Computed values

Formula & Symmetry & Functional & Result \\
\hline
WN & P63mc & DFT-PBE & conventional cell volume 47.47 Å³; number of formula units Z 2 \\
Lu3HfPd4 & Cm & DFT-HSE06 & cell volume 327.2 Å³; number of formula units Z 2 \\
HoHfPt$_6$ & P4/mmm & DFT-r2SCAN & unit cell volume (8 atoms) 131.8 Å³ \\
GdMn2Co9Ni & Imm2 & PBE+U & unit cell volume 327.6 Å³; number of formula units Z 2; volume per atom 12.60 Å³ \\